At the r2SCAN level, monoclinic TiNi5Pt6 in No. 12 shows a D(EF) with spin-orbit interaction of 0.95 per eV per atom and an atomization energy per atom with SOC of 5.20 eV per atom. According to r2SCAN, Mg6Ag5Al in Immm (remark: metallic, and in good metals electrons carry most of the heat) has a B/G of 2.30, a speed of longitudinal sound waves of 4.45 km s⁻¹, a sound velocity vT (shear mode) of 2.33 km s⁻¹, a mean sound velocity vm of 2.61 km s⁻¹, a ΘD of 296 K and a minimum lattice thermal conductivity κ_min of 0.73 W m⁻¹ K⁻¹. At the r2SCAN level, monoclinic Ca2SbO2Se2 in No. 12 shows an optical dielectric constant (real part, 633 nm) of 9.2 and an imaginary relative permittivity (2nk) at 633 nm of 2.0. According to r2SCAN, orthorhombic InGa3PSbAs2 in No. 25 has a direction-averaged hole mass mh (harmonic mean) of 0.100 m0, a frequency of the highest optical mode at Γ in the computed cell of 350.9 cm-1 and a mixing energy relative to InGa3PAs3 and InGa3PSb3 in the Pmm2 structure of 3.119 meV atom⁻¹. At the r2SCAN level, hexagonal Mg4Pd2In in No. 194 shows an unscreened Drude plasma frequency ħω_p of 6.11 eV, a minimum principal-axis bare plasma energy ħω_p,min of 5.35 eV, a lowest plasmon energy ħω_pl of 11.28 eV, a localized surface plasmon resonance quality factor −ε1/ε2 at 633 nm of 1.2, a solar absorptance of an opaque sample of 23 % and a visible light transmission (VLT) through a 10 nm film of 26 %. At the r2SCAN level, tetragonal TiSnO4 in No. 113 shows an E_f of -2.6 eV per atom. According to r2SCAN, the tetragonal TiMoN2 (001) surface in No. 123 (MoN-terminated, with TiN beneath) has an E_vac − EF of 3.4 eV. According to r2SCAN, monoclinic Ag5Bi2F12 in No. 12 has a magnetic moment of 0.1 μ_B/atom. According to r2SCAN, SrAgZn2Sn in Imm2 has a reflectivity at 450 nm of 53 %, a reflectivity at 550 nm of 54 %, a reflectivity at 633 nm of 56 % and a reflectivity at 650 nm of 56 %. According to r2SCAN, monoclinic Zr4W2Ga3C3 in No. 15 has an EFG tensor eigenvalue Vzz for W of -3.06 ×10²¹ V/m² and an EFG asymmetry parameter η at the W site of 0.32. At the r2SCAN level, scheelite-type ScVO4 shows an elastic constant C11 of 311 GPa, an elastic constant C12 of 147 GPa, an elastic constant C13 of 111 GPa, an elastic constant C33 of 235 GPa, an elastic constant C44 of 47.1 GPa and an elastic constant C66 of 41.8 GPa. At the r2SCAN+rVV10 level, Sr3P2O8 (01-15) [R-3m] on top of Ag2ZnSnS4 (103) [I-42m] shows an interface separation energy of 0.848 J/m², a shortest nearest-neighbor distance across the interface of 2.09 Å and an interfacial dipole of -1.07 eV.